Computed values

LaPd (space group No. 194)
functional: MACE-MPA-0 (machine-learned potential)
volume of the unit cell (Z = 2): 111.0 Å³

HfTiPtS6 (space group No. 156)
functional: rev-vdW-DF2
volume of the unit cell: 179.3 Å³
number of atoms in the cell: 9
volume per atom: 19.92 Å³

AgCoSe2 (space group No. 11)
functional: r2SCAN meta-GGA
volume of the unit cell: 160.7 Å³
number of formula units Z: 2

Sc2Se2Te (space group No. 119)
functional: SevenNet-0 (machine-learned potential)
volume of the unit cell (10 atoms): 291.9 Å³

LuSc2InN4 (space group No. 123)
functional: PET-MAD-S 1.6 (machine-learned potential)
volume of the unit cell (Z = 1): 97.13 Å³
volume per atom: 12.14 Å³

SiO2 (silicon(IV) oxide) (space group No. 5)
functional: PET-OMat-S (machine-learned potential)
volume of the unit cell: 420.1 Å³
number of atoms in the cell: 24
volume per atom: 17.50 Å³

Bi2Sb2S3Te3 (space group No. 10)
functional: HSE06+D3
volume of the unit cell (10 atoms): 298.2 Å³

CdZn3S3Se (space group No. 160)
functional: r2SCAN meta-GGA
volume of the unit cell (hexagonal axes): 428.8 Å³
number of atoms in the cell: 24